First-principles data

Zn2ZrN2 (space group P-3m1) by PET-OMAD-S (machine-learned potential) => lowest optical phonon at the zone centre (negative if imaginary) 32.17 cm⁻¹